Calculated properties

With HSE, we obtain for neutral Zn_Mg (12-fold site) in SrMg8Zn4 [C2/m, #12] (cell size N_atoms = 26) (remark: doubtful) a density of states within about 0.4 eV of the Fermi level of 0.323 states/eV per atom.
With GGA-PBEsol, we obtain for Sc3Hf2ZrRu3Ir3 [Imm2] (-2.25% biaxial strain in the (010) plane) a density of states within about 0.4 eV of the Fermi level of 0.320 states/eV per atom, an energy relative to the unstrained cell of 18.53 meV/atom and a mean in-plane stress, positive in tension of -8.407 GPa.
Calculations on MgSc2CSn [P2/m, #10] with r²SCAN+D3(BJ)-ATM+SOC yield a density of states within about 0.4 eV of the Fermi level of 0.152 states/eV per atom.
Calculations on Ti3Hf [P63/mmc] with LDA yield a density of states within about 0.4 eV of the Fermi level of 1.329 states/eV per atom.
With HSE12s, we obtain for ScZrRuPt [I-4m2, #119] a density of states within about 0.4 eV of the Fermi level of 0.525 states/eV per atom.
With HISS, we obtain for Ir_W in WAs2 [C2/m, #12] (1 in every 12 substituted) a density of states within about 0.4 eV of the Fermi level of 0.249 states/eV per atom.
Calculations on CoGe2 [I4/mcm, #140] with r²SCAN yield a density of states within about 0.4 eV of the Fermi level of 0.420 states/eV per atom.
Calculations on a neutral Ir vacancy in BaIrP [P213] (48-atom cell) with r²SCAN yield a density of states within about 0.4 eV of the Fermi level of 0.310 states/eV per atom.
Calculations on B_N (next to 6 Hf) in Hf4ZrTiN6 [P-1, #2] (1 in every 12 substituted) with GAM yield a density of states within about 0.4 eV of the Fermi level of 0.339 states/eV per atom.
With LDA, we obtain for Pt2Ag [Cmmm] a density of states within about 0.4 eV of the Fermi level of 0.998 states/eV per atom.
Calculations on Mg4La2AuAg [Amm2, #38] (biaxially strained by +1.2% in the (010) plane) with r²SCAN yield a density of states within about 0.4 eV of the Fermi level of 0.620 states/eV per atom, an energy relative to the unstrained cell of 1.215 meV/atom and a mean in-plane stress, positive in tension of 0.593 GPa.
Calculations on neutral V_Ti (site 1 of 3) in Ti3PtSi4 [Pm, #6] (cell size N_atoms = 32) with GGA-PBEsol yield a density of states within about 0.4 eV of the Fermi level of 0.569 states/eV per atom.
With LDA, we obtain for Zr_Nb in Ti2NbSn [P4_2/mmc, #131] (1 in every 8 substituted) a density of states within about 0.4 eV of the Fermi level of 1.418 states/eV per atom.
With AM05, we obtain for Nb2RuIrO8 [Imm2, #44] (biaxially strained by +1.5% in the (001) plane) a density of states within about 0.4 eV of the Fermi level of 0.327 states/eV per atom, a spin polarisation near the Fermi level of -18.51 % and a largest spin moment on one atom of 0.402 μB.
With r²SCAN, we obtain for WAlS3O [P-1] a density of states within about 0.4 eV of the Fermi level of 0.324 states/eV per atom, a shear modulus (Hill average) of 45.44 GPa, a Young's modulus (Hill average) of 108.8 GPa, a highest zone-centre vibration of the computed cell of 724.3 cm⁻¹, a Poisson's ratio (Hill average) of 0.198 and a longitudinal speed of sound in a polycrystal of 4.911 km/s.
With vdW-DF3-opt2, we obtain for D022 VAl3 [I4/mmm] a density of states within about 0.4 eV of the Fermi level of 0.292 states/eV per atom.
With r²SCAN+SOC, we obtain for a neutral Cu interstitial in SrCu2Al3 [Cmcm] (24-atom cell) a density of states within about 0.4 eV of the Fermi level of 0.213 states/eV per atom.
Calculations on Se_Te in Y5Ni2Te [Fmmm, #69] (1 in every 4 substituted) with LDA yield a density of states within about 0.4 eV of the Fermi level of 1.022 states/eV per atom.
Calculations on Pd5InGe [P4/mmm, #123] with rev-vdW-DF2 yield a density of states within about 0.4 eV of the Fermi level of 0.424 states/eV per atom.
Calculations on ordered WGe0.75Si1.25 [Cm, #8] with LAK yield a density of states within about 0.4 eV of the Fermi level of 0.114 states/eV per atom.
With rVV10, we obtain for beta-Nb2C a density of states within about 0.4 eV of the Fermi level of 0.492 states/eV per atom.
Calculations on a neutral B interstitial in Mg5Pd4In4 [P-1] (26-atom cell) with r²SCAN yield a density of states within about 0.4 eV of the Fermi level of 0.303 states/eV per atom.
With HSE, we obtain for Mg3La4Ag [P4/mmm, #123] a density of states within about 0.4 eV of the Fermi level of 0.830 states/eV per atom.
With r²SCAN+D3(BJ)-ATM, we obtain for neutral V_Rh in SrRhGa3 [I4mm, #107] (cell size N_atoms = 25) a density of states within about 0.4 eV of the Fermi level of 0.478 states/eV per atom.